Simulation summary

| formula | space group | case | method | remark | result |
|---|---|---|---|---|---|
| Ti3AlC2(0001)/Si(100) interface | - | - | r2SCAN+rVV10 | this method failed a lab check: work of separation | separation work 3.72 J/m^2 |
| Nb28.57O71.43 glass (at.%) | - | Bi_Nb, site average | DFT-HSE06 | this method missed its lab check; a learned potential made the glass; only 2 of 6 sites gave a value | vertical charge transition level above the VBM, charge -3 to -2 2.67 eV; -3 → -2 charge transition level below the conduction band bottom, atoms fixed in the relaxed structure of charge state -3 1.65 eV |
| In4YSr3 | No. 123 | - | DFT-r2SCAN | - | C11 47.8 GPa; C12 30.6 GPa; C13 30.8 GPa; C33 47.0 GPa; C44 34.4 GPa; C66 36.5 GPa |
| SrNi2FeP3O12 | No. 74 | - | r2SCAN+U and PBEsol+U | - | ν of the strongest IR band 875 cm^-1; intensity of the strongest IR band 2187 km/mol; total infrared absorption intensity 14155 km/mol; ω_LO,max 1173 cm^-1 |
| Cu3CaCs2F12 | No. 166 | - | DFT-HSE06 | - | calculated spin-resolved band gap (one channel) 2.16 eV |
| Ti5CO2N2 | No. 166 | - | DFT-r2SCAN | - | mean Bader basin volume V_Bader of Ti 8.1 Å3; mean Bader basin volume V_Bader of C 12.0 Å3; mean Bader basin volume V_Bader of O 11.2 Å3; mean Bader basin volume V_Bader of N 11.2 Å3 |
| Zn2Ag3Ca2 | No. 12 | - | DFT-r2SCAN | - | C46 3.6 GPa |
| NbOF3 | No. 19 | - | DFT-r2SCAN | - | calculated VBM–CBM gap 4.33 eV |
| Ag4CaP2 | No. 166 | - | PET-MAD-S 1.6 (machine-learned potential) | - | elastic constant C44 22.59 GPa; isotropic Poisson ratio (VRH) 0.343; isotropic aggregate V_P 3.891 km s⁻¹; aggregate shear-wave velocity V_S 1.902 km s⁻¹; Debye temperature from elastic wave velocities 238.6 K |
| ordered In0.4Ga0.6As0.8Sb0.2 | No. 160 | fixed In2Ga3P4Sb cell | DFT-HSE06 | - | calculated lowest direct band-gap energy E_dir 0.497 eV |
| 21H-SiC | - | conduction-band electrons | r2SCAN+SOC | - | S at carrier concentration 1e+18 cm⁻³ and T = 900 K -539 μV/K; S at carrier concentration 1e+19 cm⁻³ and T = 900 K -341 μV/K; S at carrier concentration 1e+20 cm⁻³ and T = 900 K -153 μV/K |
| HfBeB | P-6m2 | - | r2SCAN+rVV10 | - | mean atomic volume 11.2 Å³ per atom |